We ran r²SCAN+U on a statistically disordered mixed crystal of Al1.25V0.75O3 (space group C2/c, no. 15) and found that its mixing energy is 35.4 meV/atom, its interaction parameter is 0.378 eV per shared site, its density is 4.36 g/cm³ and its volume above Vegard's law is 0.6 %.

When a statistically disordered mixed crystal of Al0.111In0.889Sb (space group F-43m, no. 216) is calculated with r²SCAN+rVV10, the mixing energy is 2.4 meV/atom, the interaction parameter is 0.048 eV per shared site, the density is 5.54 g/cm³ and the volume above Vegard's law is -0.1 %.

We ran DFT (r2SCAN) on a statistically disordered mixed crystal of Bi0.375Gd0.625VO4 (space group I4_1/amd, no. 141) and found that its mixing energy is 1.3 meV/atom, its interaction parameter is 0.033 eV per shared site, its density is 5.78 g/cm³ and its volume above Vegard's law is 0.0 %.

We ran r²SCAN+U on a statistically disordered mixed crystal of Zn0.375Ni0.625O (space group Fm-3m, no. 225) and found that its mixing energy is 5.7 meV/atom, its interaction parameter is 0.048 eV per shared site, its density is 6.84 g/cm³ and its volume above Vegard's law is 0.1 %.

We ran DFT (r2SCAN) on a statistically disordered mixed crystal of FeTi0.5Si0.5 (space group Pm-3m, no. 221) and found that its mixing energy is -124.3 meV/atom, its interaction parameter is -0.994 eV per shared site, its density is 6.87 g/cm³ and its volume above Vegard's law is -0.2 %.

We ran DFT (r2SCAN) on a statistically disordered mixed crystal of Sc0.375Gd0.625AlO3 (space group Pnma, no. 62) and found that its mixing energy is 29.4 meV/atom, its interaction parameter is 0.627 eV per shared site, its density is 6.30 g/cm³ and its volume above Vegard's law is 0.7 %.

We ran r²SCAN+rVV10 on a statistically disordered mixed crystal of Ti0.133Hg0.867Se (space group F-43m, no. 216) and found that its mixing energy is -9.2 meV/atom, its interaction parameter is -0.158 eV per shared site, its net spin moment is 0.11 μB/atom, its density is 7.49 g/cm³ and its volume above Vegard's law is 0.8 %.

When a statistically disordered mixed crystal of YGa0.5Si0.5 (space group Cmcm, no. 63) is calculated with DFT (r2SCAN), the mixing energy is -15.6 meV/atom, the interaction parameter is -0.125 eV per shared site, the net spin moment is 0.00 μB/atom, the density is 5.02 g/cm³ and the volume above Vegard's law is -0.1 %.

When a statistically disordered mixed crystal of Zr2.5Y2.5Ge3 (space group P6_3/mcm, no. 193) is calculated with DFT (r2SCAN), the mixing energy is 73.7 meV/atom, the interaction parameter is 0.472 eV per shared site, the net spin moment is 0.09 μB/atom, the density is 6.22 g/cm³ and the volume above Vegard's law is -0.6 %.

When a statistically disordered mixed crystal of V2O4.625Te0.375 (space group Pmmn, no. 59) is calculated with r²SCAN+rVV10 (remark: The cell didn't keep the structure that is given, since its atoms moved up to 1.3 Å from their sites, so its values are those of a distorted form), the mixing energy is 29.9 meV/atom, the interaction parameter is 0.604 eV per shared site, the net spin moment is 0.00 μB/atom, the density is 3.85 g/cm³ and the volume above Vegard's law is 2.4 %.

We ran DFT (r2SCAN) on a statistically disordered mixed crystal of TiCrGeC (space group P6_3/mmc, no. 194) and found that its mixing energy is 15.5 meV/atom, its interaction parameter is 0.124 eV per shared site, its density is 6.12 g/cm³ and its volume above Vegard's law is -0.7 %.

We ran DFT (r2SCAN) on a random alloy of CuIn0.25B0.75Se2 (space group I-42d) and found that its mixing energy is 48.3 meV/atom, its interaction parameter is 1.031 eV per shared site, its density is 5.74 g/cm³ and its volume above Vegard's law is 0.2 %.